{"formula": "NaLa(CN2)2", "sg": "I422", "xc": "a calculation of Ce³⁺'s light (r2SCAN+U ΔSCF and a learned potential's force constants)", "linewidth of each of the two Ce(III) emission sub-bands at room temperature [meV]": 177}